Task: estimate the r²SCAN+U result for AcMnO4 [I41/amd].
Answer: electron DOS effective mass 7.8 mₑ, 300 K effective density of conduction-band states NC 5.4e+20 cm⁻³, energy separation to the next conduction band of the same spin 0.38 eV, effective hole mass 2.0 mₑ, hole density-of-states effective mass 5.8 mₑ and valence-band effective DOS at 300 K 3.5e+20 cm⁻³

Q: What does r2SCAN give for CaNbF6 [C2]?
A: The electron DOS effective mass is 18 mₑ, the 300 K effective density of conduction-band states NC is 2e+21 cm⁻³, the energy separation to the next conduction band of the same spin is 0.00 eV, the energy offset to the CBM of the other spin channel is 0.45 eV, the effective hole mass is 26 mₑ and the hole density-of-states effective mass is 11 mₑ.

Q: What does r²SCAN+rVV10 give for K2CeCl6 [C2/m]?
A: The electron DOS effective mass is 43 mₑ, the 300 K effective density of conduction-band states NC is 7e+21 cm⁻³, the energy difference between the first and second conduction bands is 0.18 eV, the effective hole mass is 3.5 mₑ, the hole density-of-states effective mass is 6.2 mₑ and the valence-band effective DOS at 300 K is 3.9e+20 cm⁻³.

Task: estimate the r²SCAN+U result for Na2UNbO6 [P4mm].
Answer: electron DOS effective mass 9.9 mₑ, 300 K effective density of conduction-band states NC 7.8e+20 cm⁻³, energy separation to the next conduction band of the same spin 0.00 eV, hole density-of-states effective mass 32 mₑ, valence-band effective DOS at 300 K 4.6e+21 cm⁻³ and VB1–VB2 splitting in the spin channel of the VBM 1.05 eV

Q: What does r2SCAN give for MgOs2O6 [P42/mnm]?
A: The electron DOS effective mass is 1.9 mₑ, the 300 K effective density of conduction-band states NC is 6.6e+19 cm⁻³, the energy separation to the next conduction band of the same spin is 0.06 eV, the effective hole mass is 2.3 mₑ, the hole density-of-states effective mass is 8.1 mₑ and the valence-band effective DOS at 300 K is 5.8e+20 cm⁻³.

Task: estimate the r2SCAN result for MoFe2P12 [Pbcn].
Answer: electron DOS effective mass 1.1 mₑ, 300 K effective density of conduction-band states NC 2.8e+19 cm⁻³, energy difference between the first and second conduction bands 0.00 eV, effective hole mass 1.5 mₑ, hole density-of-states effective mass 2.0 mₑ and valence-band effective DOS at 300 K 7e+19 cm⁻³

Task: estimate the r2SCAN result for AgScS2 [R3m].
Answer: electron DOS effective mass 2.4 mₑ, 300 K effective density of conduction-band states NC 9.4e+19 cm⁻³, energy difference between the first and second conduction bands 1.63 eV, effective hole mass 0.65 mₑ, hole density-of-states effective mass 1.1 mₑ and valence-band effective DOS at 300 K 2.8e+19 cm⁻³

Q: What does r²SCAN+rVV10 give for C7H10N2O2 [P-1]?
A: The electron DOS effective mass is 13 mₑ, the 300 K effective density of conduction-band states NC is 1.1e+21 cm⁻³, the energy difference between the first and second conduction bands is 0.02 eV, the effective hole mass is 8.0 mₑ, the hole density-of-states effective mass is 9.0 mₑ and the valence-band effective DOS at 300 K is 6.7e+20 cm⁻³.